Simulation summary

r2SCAN with HSE06 band edges predicts that a N atom occupying an O lattice site (NO) in ZnO (zinc oxide) in F-43m (Δμ at the growth limit of lowest defect ΔHf) (remark: further charges may be stable) has a defect formation energy with EF halfway between the VBM and CBM of 2.32 eV.

r2SCAN+rVV10 with HSE06 band edges gives a Fe atom occupying a Mg lattice site (FeMg) in BaMg₂Bi₂ intermetallic in P-3m1 (Δμ at the growth limit of lowest defect ΔHf) a defect formation energy with EF halfway between the VBM and CBM of 1.56 eV.

r2SCAN with HSE06 band edges gives a Mg atom occupying a La lattice site (MgLa) in LaAgOS (lanthanum silver oxysulfide) in P4/nmm (Δμ at the growth limit of lowest defect ΔHf) (remark: The perfect crystal gains by a distortion that a defect or a carrier set off in another calculation, so it is probably unstable at 0 K, and these numbers are for the undistorted form) a defect formation energy with EF halfway between the VBM and CBM of 1.03 eV.

r2SCAN with HSE06 band edges predicts that Br on S's site in Bi4Cu4S9 in Pnma (site 4c at 0.03 0.25 0.88, in the growth that favours it most) (remark: further charges may be stable) has a defect formation energy with EF halfway between the VBM and CBM of 0.51 eV.

r2SCAN with HSE06 band edges gives a Hf vacancy (VHf) in Hf₃O₃N₂ in Cm (2a site at x = 0.06, y = 0, z = 0.69, growth conditions giving the lowest defect formation energy) a defect formation energy with EF halfway between the VBM and CBM of 6.72 eV.

r2SCAN with HSE06 band edges gives a Nd atom occupying a Bi lattice site (NdBi) in gamma-bismuth triborate (Δμ at the growth limit of lowest defect ΔHf) a defect formation energy with EF halfway between the VBM and CBM of 0.15 eV.

r2SCAN+rVV10 with HSE06 band edges predicts that Se vacancy in CdZnSe2 in R3m (site 3a at 0 0 0.62, in the growth that favours it most) has a defect formation energy with EF halfway between the VBM and CBM of 0.75 eV.

r2SCAN with HSE06 band edges predicts that a native Lu interstitial (Luᵢ) in X2-lutetium oxyorthosilicate in C2/c (Δμ at the growth limit of lowest defect ΔHf) has a defect formation energy with EF halfway between the VBM and CBM of 2.33 eV.